Computed values

r²SCAN predicts that Y3Ag4Ga2 (space group C2/m) has a Re(ε) at 633 nm of -7.8 and an imaginary part of the relative permittivity at 633 nm of 12.
r²SCAN predicts that Th4Si3S (space group I4/mmm) has a Re(ε) at 633 nm of 6.2 and an imaginary part of the relative permittivity at 633 nm of 15.
r²SCAN gives Ba2Mg6Au3 (space group P-62m) a Re(ε) at 633 nm of -14 and an imaginary part of the relative permittivity at 633 nm of 9.2.
r²SCAN predicts that LaAgSbO (space group P4/nmm) has a Re(ε) at 633 nm of 3.1 and an imaginary part of the relative permittivity at 633 nm of 0.82.